Q: What does r2SCAN+rVV10 give for cubic GaAs(100) covered by tetragonal ZnGeAs₂(100), coincidence cell 2?
A: The work of separation is 2.08 J m⁻², the smallest cross-interface atomic separation is 2.42 Å and the interface dipole potential is -0.174 eV.

Q: What does DFT (r2SCAN) give for Ba₂Ag₂TeSeF₂ [#99]?
A: The calculated bandgap is 1.80 eV.

Q: What does DFT (r2SCAN) give for the (103) surface of MgPd2Al [P4/mmm]?
A: The surface energy is 1.42 J m⁻².

Task: estimate the DFT (r2SCAN) result for Al₃Sn(BO₃)₄ [#155].
Answer: hull distance 56 meV/atom, energy of cohesion 6.34 eV per atom, crystallographic density D_x 4.02 g/cm³ and SOC-corrected formation energy -2.697 eV per atom

Q: What does DFT (r2SCAN) give for Zr₅AgIn₄ [#123]?
A: The unscreened free-carrier plasma energy ħω_p is 3.95 eV, the lowest unscreened intraband plasma energy over electric-field directions is 2.45 eV, the first (lowest) plasmon energy is 13.95 eV, the solar absorptivity of the opaque material is 45 %, the visible transmittance T_vis at a film thickness of 10 nm is 29 % and the hyperbolic window width is 0.00 eV.

Task: estimate the DFT (r2SCAN) result for Ti3Co2Cu [P4/mmm].
Answer: magnetic moment per atom 0.17 μ_B/atom

Task: estimate the DFT (r2SCAN) result for Zr2TiPdN [P4/mmm].
Answer: Ti–N nearest-neighbor distance 2.02 Å, Zr–N nearest-neighbor distance 2.24 Å and Zr–Pd nearest-neighbor distance 3.01 Å

Q: What does DFT (r2SCAN) give for dilute-limit W incorporation in hexagonal MnPtGa [#194] (remark: it replaces Mn)?
A: The E_sol at the solubility limit is 1.32 eV and the solute relaxation volume is -0.1 Å³ per solute atom.

Task: estimate the HSE06+SOC result for holes in TaRuSb [F-43m].
Answer: maximum power factor divided by relaxation time at 300 K 23 ×10¹⁰ W/(m K² s), maximum power factor divided by relaxation time at 600 K 71 ×10¹⁰ W/(m K² s) and maximum power factor divided by relaxation time at 900 K 120 ×10¹⁰ W/(m K² s)

Task: estimate the DFT (r2SCAN) result for Yb₄Cu₂Sn₅ [#59].
Answer: mean atoms-in-molecules (AIM) basin volume for Yb 18.2 Å^3, mean atoms-in-molecules (AIM) basin volume for Cu 17.0 Å^3 and mean atoms-in-molecules (AIM) basin volume for Sn 32.2 Å^3

Q: What does r2SCAN+rVV10 give for LiMgPSe₄ [#82]?
A: The P–Se nearest-neighbor distance is 2.21 Å, the Li–Se nearest-neighbor distance is 2.52 Å and the Mg–Se nearest-neighbor distance is 2.58 Å.

Q: What does hybrid DFT (HSE06) give for foordite tin niobate (-2.4% uniaxial strain parallel to [100])?
A: The calculated direct gap E_g,dir is 2.594 eV.

Q: What does DFT (r2SCAN) give for Pt₆Cu₅Si [#65]?
A: The plasma frequency ω_p is 5.80 eV, the r.m.s. Fermi speed is 6.94 ×10⁵ m/s, the product of resistivity and mean free path is 10.7 ×10⁻¹⁶ Ω m², the smallest intraband plasma frequency is 5.19 eV, the largest principal plasma frequency is 6.48 eV and the resistivity–mean free path product along the best axis is 9.04 ×10⁻¹⁶ Ω m².

Task: estimate the DFT (r2SCAN) result for MgHgS₂ [#122].
Answer: electron band mass 0.23 m0

Task: estimate the Boltzmann equation in r2SCAN+rVV10, with Hg's mass set to 65.4 result for HgCd₄Te₅ [#160] (temperature: 300, mass of: Hg, mass: 65.4).
Answer: r2SCAN Boltzmann-transport lattice thermal conductivity κ_lat at 300 K, averaged over x, y and z, with the mass of one element artificially changed 2.22 W/mK, r2SCAN Boltzmann-transport lattice thermal conductivity κ_l along the best-conducting direction at 300 K after mass substitution on one element 2.35 W/mK, minimum over directions of the lattice thermal conductivity κ_l at 300 K from r2SCAN Boltzmann transport with mass substitution on one element 1.94 W/mK, ratio of maximum to minimum directional lattice thermal conductivity at 300 K from the Boltzmann transport equation with r2SCAN and an altered atomic mass for one element 1.21, direction-averaged κ_L at 300 K without isotope scattering (r2SCAN phonon BTE, modified atomic mass for one element) 2.23 W/mK and r²SCAN BTE mode-averaged phonon linewidth normalized by frequency at 300 K with mass substitution on one element 4.06 %

Task: estimate the hybrid DFT (HSE06) result for the Sb_Zr defect in Zr₀.₃₃₃₃O₀.₆₆₆₇ glass (remark: this method failed its lab check; a learned potential made the glass).
Answer: σ[ε(+1/0)] over sites, level referenced to the VBM 0.21 eV, σ[ε(0/-1)] over sites, level referenced to the VBM 0.35 eV and σ[ε(+1/-1)] over sites, level referenced to the VBM 0.26 eV

Task: estimate the DFT (r2SCAN) result for La₂PdAl₇ [#109].
Answer: elastic stiffness constant C11 135 GPa, elastic stiffness constant C12 37.7 GPa, elastic stiffness constant C13 64.2 GPa, elastic stiffness constant C33 136 GPa, elastic stiffness constant C44 59.3 GPa and elastic stiffness constant C66 56.1 GPa

Task: estimate the TASK result for NaSc2NbO6 [R3].
Answer: electron band mass 2.86 m0

Task: estimate the DFT (r2SCAN) result for SrAg2InS4 [I-42m].
Answer: elastic stiffness constant C11 114 GPa, elastic stiffness constant C12 61.0 GPa, elastic stiffness constant C13 26.3 GPa, elastic stiffness constant C33 69.3 GPa, elastic stiffness constant C44 15.1 GPa and elastic stiffness constant C66 23.6 GPa

Task: estimate the DFT (r2SCAN) result for Ni₂GaSeS₂ [#1].
Answer: centre of gravity of the occupied Se 4p states with respect to the top of the valence band -4.10 eV, sulfur 3p occupation number per atom 4.8 and centre of gravity of the occupied S 3p states with respect to the top of the valence band -4.46 eV

Q: What does DFT (r2SCAN) give for Sc₂ZrInO [#123]?
A: The N_3d(E_F) of Sc in states/(eV·Sc atom) is 0.79, the N_4d(E_F) of Zr in states/(eV·Zr atom) is 1.28, the N_5s(E_F) of In in states/(eV·In atom) is 0.002, the N_5p(E_F) of In in states/(eV·In atom) is 0.079 and the N_2p(E_F) of O in states/(eV·O atom) is 0.078.

Task: estimate the DFT (r2SCAN) result for Hf₂FeNiIr₂Al₂ [#115].
Answer: elastic stiffness constant C11 316 GPa, elastic stiffness constant C12 108 GPa, elastic stiffness constant C13 151 GPa, elastic stiffness constant C33 282 GPa, elastic stiffness constant C44 98.3 GPa and elastic stiffness constant C66 31.8 GPa

Task: estimate the r2SCAN+rVV10 result for AgZnGaTe₃ [#8].
Answer: a-axis lattice thermal conductivity at 300 K (r2SCAN, phonon BTE) 2.70 W/mK, lattice contribution to the thermal conductivity along b at 300 K (Boltzmann transport, r2SCAN meta-GGA) 3.45 W/mK, κ_L along c at 300 K (r2SCAN-BTE) 2.56 W/mK, phonon MFP at 50% of cumulative κ_L at 300 K from the Boltzmann transport equation with r2SCAN 72.3 nm, mean κ_lat at 300 K with no phonon–isotope scattering (r2SCAN phonon BTE) 2.97 W/mK and four-phonon scattering rate of heat-carrying phonons normalized to their total rate at 300 K (Boltzmann equation, r2SCAN functional) 24.6 %

Task: estimate the DFT (r2SCAN) result for PdPtF₆ [#148].
Answer: palladium 4d occupation number per atom 8.2, centre of gravity of the occupied Pd 4d states with respect to the top of the valence band -1.73 eV, platinum 5d occupation number per atom 7.4, centre of gravity of the occupied Pt 5d states with respect to the top of the valence band -3.62 eV, fluorine 2p occupation number per atom 5.5 and centre of gravity of the occupied F 2p states with respect to the top of the valence band -4.15 eV